Computed values

We ran PBEsol on Sc$_{2}$Y$_{2}$GaN$_{5}$ (R$\bar{3}$m, #166) and found that its unit-cell volume (hexagonal axes, Z = 3) is 361.1 Å³.

When Al$_{9}$Mn$_{3}$Y (C2/m) is calculated with PBEsol, the unit-cell volume (Z = 2) is 385.0 Å³.

We ran r2SCAN on orthorhombic Ruddlesden–Popper La-4310 (Cmce, #64) and found that its unit-cell volume (Z = 4) is 828.2 Å³.

We ran PET-OMAD-S (machine-learned potential) on Ba$_{2}$CaWO$_{6}$ (barium calcium tungsten oxide) (I4/m, #87) and found that its unit-cell volume is 292.6 Å³, its number of formula units Z is 2 and its volume per atom is 14.63 Å³.

When Li4MgAl (P3m1) is calculated with r2SCAN+rVV10, the unit-cell volume is 110.6 Å³, the number of atoms in the cell is 6 and the volume per atom is 18.44 Å³.

When GdLuI6 (R3) is calculated with r2SCAN+rVV10, the unit-cell volume (hexagonal axes) is 1001 Å³, the number of atoms in the cell is 24 and the volume per atom is 41.69 Å³.

When NaMgBO3 (C2/m) is calculated with r2SCAN, the unit-cell volume (Z = 4) is 237.6 Å³.

When LuBi$_{15}$Nb$_{16}$O$_{64}$ (P1, #1) is calculated with r2SCAN, the unit-cell volume (96 atoms) is 1309 Å³.

When SrGeO$_{3}$ (strontium metagermanate) (P$\bar{1}$, #2) is calculated with r2SCAN, the unit-cell volume is 487.2 Å³ and the number of atoms in the cell is 30.

When Ti$_{3}$ZrC$_{2}$As$_{2}$ (P3m1, #156) is calculated with r2SCAN, the unit-cell volume is 112.7 Å³ and the number of formula units Z is 1.

We ran PBEsol on ZrSeH2 (R3m) and found that its unit-cell volume (hexagonal axes, Z = 3) is 143.3 Å³.

We ran PBEsol on MgCdHgTe3 (Imm2) and found that its unit-cell volume (Z = 2) is 407.9 Å³.

We ran r2SCAN+U on CuTiF6 (C2/c) and found that its unit-cell volume is 388.2 Å³ and its number of atoms in the cell is 32.

We ran r2SCAN+rVV10 on Ge$_{2}$As$_{2}$Te$_{5}$ (P$\bar{3}$m1, #164) and found that its unit-cell volume is 247.5 Å³ and its number of formula units Z is 1.

When AsSeI (P2$_{1}$/c, #14) is calculated with optB88-vdW, the unit-cell volume (12 atoms) is 366.2 Å³.

When Hf$_{2}$Ni (I4/mcm, #140) is calculated with PBE, the unit-cell volume (12 atoms) is 215.2 Å³.

We ran HSEsol on Mg$_{8}$HgCd$_{23}$Se$_{32}$ (P$\bar{4}$2m, #111) and found that its unit-cell volume (Z = 1) is 1760 Å³.

We ran PET-OMat-S (machine-learned potential) on wurtzite BeO (P63mc) and found that its unit-cell volume is 28.25 Å³ and its number of formula units Z is 2.

We ran PBEsol on Cd$_{4}$ZnS$_{4}$Te (Imm2, #44) and found that its unit-cell volume is 503.3 Å³ and its number of formula units Z is 2.

We ran PET-OMat-S (machine-learned potential) on CoCu (C2/m, #12) and found that its unit-cell volume (8 atoms) is 90.84 Å³.

We ran PBEsol on Ce$_{3}$FeIn (Pm$\bar{3}$m, #221) and found that its unit-cell volume is 124.9 Å³, its number of formula units Z is 1 and its volume per atom is 24.97 Å³.

When YCoNiSi2 (I-4m2) is calculated with r2SCAN, the unit-cell volume is 147.8 Å³, the number of formula units Z is 2 and the volume per atom is 14.78 Å³.

We ran PBEsol on SrSnCdSb2 (Cmc21) and found that its unit-cell volume is 595.7 Å³ and its number of formula units Z is 4.

When Ta$_{2}$PtC (P6$_{3}$/mmc, #194) is calculated with r2SCAN, the unit-cell volume (Z = 2) is 113.3 Å³.

We ran PBEsol on FrLuTe$_{2}$ (P6$_{3}$/mmc, #194) and found that its unit-cell volume is 298.2 Å³ and its number of formula units Z is 2.

We ran PET-OMat-S (machine-learned potential) on NbBGe$_{2}$ (R3m, #160) and found that its unit-cell volume (hexagonal axes) is 186.9 Å³ and its number of atoms in the cell is 12.

When ordered AlP$_{0.2}$As$_{0.6}$Sb$_{0.2}$ (Cm, #8) is calculated with PET-MAD-S 1.6 (machine-learned potential), the unit-cell volume is 472.3 Å³ and the number of atoms in the cell is 20.

When MgAg$_{5}$P (P4/mmm, #123) is calculated with r2SCAN, the unit-cell volume is 126.0 Å³ and the number of atoms in the cell is 7.

We ran r2SCAN on AgPdO$_{2}$ (Pmmm, #47) and found that its unit-cell volume is 54.50 Å³, its number of atoms in the cell is 4 and its volume per atom is 13.62 Å³.

When half-Heusler MgCuBi is calculated with PBE, the unit-cell volume is 266.8 Å³ and the number of atoms in the cell is 12.

We ran r2SCAN on RaMn$_{2}$As$_{2}$ (I4/mmm, #139) and found that its unit-cell volume is 243.6 Å³, its number of formula units Z is 2 and its volume per atom is 24.36 Å³.

We ran AM05 on BeAu$_{2}$ (I4/mmm, #139) and found that its unit-cell volume is 83.61 Å³ and its number of atoms in the cell is 6.